At the DFT (r2SCAN) level, a small hole polaron in Ge2ON2 (Cmc21) shows a trapping energy of 0.40 eV, a level above valence band of 1.27 eV, a distortion energy of 0.87 eV and a hopping barrier of 0.13 eV.
According to DFT (r2SCAN), electron self-trapping in Na2UF8 (I4/mmm) has a trapping energy of 1.03 eV, a level below conduction band of 2.07 eV and a distortion energy of 1.04 eV.
According to r²SCAN+rVV10, a small hole polaron in Sb2TeSe2 (R3m) (remark: no self-trapped carrier was found) has a trapping energy of 0.00 eV.
According to DFT (r2SCAN), a small hole polaron in GaAl2N3 (Cc) (remark: no self-trapped carrier was found) has a trapping energy of 0.00 eV.